Calculated properties

compound & space group & system & functional & result \\
\hline
Ca4AsNTe & Cmcm & neutral As vacancy, As-rich & r²SCAN+rVV10 & formation energy without structural relaxation 4.62 eV \\
CsRh5S8 & C2/m & neutral v(Cs), Cs-rich chemical potentials & DFT (r2SCAN) & formation energy without structural relaxation 2.73 eV \\
BiSbS3 & Pnma & neutral v(Sb), Sb-rich chemical potentials & r²SCAN+rVV10 & formation energy without structural relaxation 4.48 eV; change in total magnetic moment 1 Bohr magnetons \\
Ca4MgAu & F-43m & neutral v(Ca), 24f (0.31, 0, 0), under calcium-rich growth conditions & DFT (r2SCAN) & formation energy without structural relaxation 1.30 eV \\